First-principles data

1. Sr3CoZnO6 (R-3c), spins ferromagnetic: DFT-HSE06 net moment 0.1 μB per atom
2. ScAu8 (I4/mmm): DFT-r2SCAN energy of formation -0.3 eV per atom
3. CdAl4P4Se (R3m, no. 160): DFT-HSE06 computed band gap 2.3 eV
4. AlTi7N8 (Fm-3m, no. 225): DFT-r2SCAN energy of formation -1.8 eV per atom